r2SCAN meta-GGA run on epsilon-cobalt metal [P4132, no. 213], platinum dissolved at low concentration finished: heat of solution of platinum on the cobalt sublattice = -0.40 eV, solution energy of Pt on the Co site at saturation = 0.07 eV, change in supercell volume on replacing one cobalt atom with platinum = 5.5 Å³